- tetragonal Rb₂PaO₄ (#139): DFT (r2SCAN) interband transition threshold 0.35 eV, total solar absorptance of an opaque surface 83 %, visible transmittance T_vis at a film thickness of 10 nm 77 %, width of the energy range where the principal components of Re ε differ in sign 0.27 eV, mean interband ε″ (800–2500 nm) 1.8